[experimental] CaCd2As2 (CaAl2Si2 type, P-3m1, Z = 1, X-ray diffraction): unit cell volume = 120 Å³, or 23.99 Å³ per atom